DFT results

We ran PET-MAD-S 1.6+D3(BJ) (machine-learned potential) on Ge1 Hf1 O8 Si1 Zr1 [I-4] and found that its conventional cell volume is 240.3 Å³, its number of atoms in the cell is 24 and its volume per atom is 10.01 Å³.

We ran vdW-DF3-opt2 on In1 Ni1 Sb1 [F-43m] and found that its cell volume is 243.3 Å³, its number of formula units Z is 4 and its volume per atom is 20.28 Å³.

When Sc4Co7Ge6 [Im-3m] is calculated with DFT-r2SCAN, the unit cell volume (Z = 2) is 475.7 Å³.

When K1 Li1 Na2 O8 S2 [C2/c] is calculated with DFT-r2SCAN, the volume of the unit cell (56 atoms) is 672.6 Å³.

We ran AM05 on Ti3Si [Pmmn] and found that its cell volume V (8 atoms) is 120.6 Å³ and its volume per atom is 15.08 Å³.

When Ga3 Ru1 [P42/mnm] is calculated with DFT (LDA), the cell volume V (16 atoms) is 270.3 Å³ and the volume per atom is 16.89 Å³.

When Ni2CoAl3 [P4/mmm] is calculated with PET-OMat-S (machine-learned potential), the conventional cell volume (Z = 1) is 71.38 Å³.

We ran DFT-r2SCAN on Cr5 Ti1 [Cmmm] and found that its volume of the conventional unit cell (Z = 2) is 163.3 Å³.

When Pb1 Sr1 [Cmcm] is calculated with DFT-PBE, the volume of the unit cell (Z = 4) is 299.4 Å³.

We ran DFT-PBE on Ge2 Hf1 O6 Sn1 [P4/mmm] and found that its unit cell volume (Z = 1) is 135.3 Å³.

We ran MACE-MPA-0 (machine-learned potential) on Hf1 N2 O1 Si1 [Cm] and found that its volume of the conventional unit cell (20 atoms) is 286.2 Å³.

We ran DFT-HSE06 on BiInO2F2 [P21/c] and found that its unit cell volume is 328.1 Å³ and its number of atoms in the cell is 24.

We ran DFT-r2SCAN on Co1 Ir1 Sc1 Si1 [F-43m] and found that its unit cell volume is 220.7 Å³ and its number of atoms in the cell is 16.

When CoNiBe2 [Fm-3m] is calculated with DFT-PBEsol, the unit cell volume is 135.7 Å³ and the number of formula units Z is 4.

We ran r2SCAN+U on K3 O4 V1 [P213] and found that its unit cell volume is 565.4 Å³, its number of atoms in the cell is 32 and its volume per atom is 17.67 Å³.

When Cu2 Mn1 S4 Sb1 [I-42m] is calculated with DFT-r2SCAN, the cell volume V (16 atoms) is 332.3 Å³.

We ran DFT-r2SCAN on CaMn3TiO8 [Cm] and found that its volume of the conventional unit cell is 290.4 Å³ and its number of atoms in the cell is 26.

When C15 SrIr2 is calculated with DFT-r2SCAN, the cell volume V is 456.5 Å³ and the number of atoms in the cell is 24.

When Hg5 S2 Se1 Te2 [C2/m] is calculated with DFT-PBEsol, the conventional cell volume (20 atoms) is 472.2 Å³.

We ran PET-MAD-S 1.6 (machine-learned potential) on Br1 I1 K2 [P4/mmm] and found that its cell volume is 143.0 Å³ and its number of atoms in the cell is 4.

We ran MN15 on Pb3 S4 Sn1 [Pm-3m] and found that its cell volume V (Z = 1) is 208.9 Å³ and its volume per atom is 26.11 Å³.

We ran PET-OMat-S (machine-learned potential) on Co3 Pt3 Ru3 Ta1 V2 [P-1] and found that its cell volume V is 162.5 Å³ and its number of atoms in the cell is 12.

When YNiSb [F-43m] is calculated with DFT-r2SCAN, the unit cell volume is 253.7 Å³, the number of formula units Z is 4 and the volume per atom is 21.14 Å³.

We ran DFT-r2SCAN on C1 Nb3 Ti2 [C2] and found that its unit-cell volume (Z = 24) is 2241 Å³ and its volume per atom is 15.56 Å³.